At the r2SCAN+rVV10 level, monoclinic Cs2GeTeS2 in C2/m shows a D_calc of 3.99 g/cm3, a decomposition energy ΔE_d (compound minus competing phases) of 10 meV/atom and an E_coh per atom of 3.42 eV per atom.
At the PBEsol level, hexagonal CaPd2Zn3 in P6/mmm shows a D_calc of 7.34 g/cm3 and a DOS at E_F of 0.41 per eV per atom.
At the r2SCAN level, tetragonal Lu2ZrH2O4 in I4/mmm shows a D_calc of 8.01 g/cm3, a decomposition energy ΔE_d (compound minus competing phases) of 81 meV/atom and an E_coh per atom of 6.19 eV per atom.
At the r2SCAN+rVV10 level, monoclinic Li13Sb3Te2 in C2/m shows a D_calc of 3.41 g/cm3, a decomposition energy ΔE_d (compound minus competing phases) of 19 meV/atom and an E_coh per atom of 2.78 eV per atom.
At the r2SCAN level, tetragonal Ba3Mg2Cd4Zn6 in I4/mmm shows a D_calc of 5.69 g/cm3, a decomposition energy ΔE_d (compound minus competing phases) of 63 meV/atom, an E_coh per atom of 1.72 eV per atom and a DOS at E_F of 0.70 per eV per atom.
At the r2SCAN+U level, orthorhombic Ac2ZnNiO5 in Ima2 shows a D_calc of 8.45 g/cm3 and a decomposition energy ΔE_d (compound minus competing phases) of 12 meV/atom.
According to r2SCAN, orthorhombic SbSF in Cmc2_1 has a D_calc of 4.39 g/cm3, a decomposition energy ΔE_d (compound minus competing phases) of 51 meV/atom and an E_coh per atom of 3.35 eV per atom.
At the r2SCAN level, monoclinic IrO2F in C2/c shows a D_calc of 8.99 g/cm3, a decomposition energy ΔE_d (compound minus competing phases) of 139 meV/atom, an E_coh per atom of 4.36 eV per atom and a DOS at E_F of 0.52 per eV per atom.
According to r2SCAN, monoclinic Na2ZnTiO4 in P2_1 has a D_calc of 3.36 g/cm3, a decomposition energy ΔE_d (compound minus competing phases) of 20 meV/atom and an E_coh per atom of 4.85 eV per atom.
According to PBEsol, SrY3Pt2As4 in R3m has a D_calc of 7.66 g/cm3 and a DOS at E_F of 0.20 per eV per atom.
At the r2SCAN level, orthorhombic U2Co3Si5 in Ibam shows a D_calc of 8.91 g/cm3, a decomposition energy ΔE_d (compound minus competing phases) of -11 meV/atom, an E_coh per atom of 5.41 eV per atom and a DOS at E_F of 0.36 per eV per atom. Measurements on it find a density of 8.79 g/cm³ (X-ray density, X-ray diffraction).
At the r2SCAN level, monoclinic MgAlO(PO4) in P2_1/c shows a D_calc of 2.72 g/cm3, a decomposition energy ΔE_d (compound minus competing phases) of -1 meV/atom and an E_coh per atom of 5.81 eV per atom. In the lab, MgAlO(PO4) (α, monoclinic) shows a density of 2.708 g/cm³ (298 K, calculated from X-ray cell).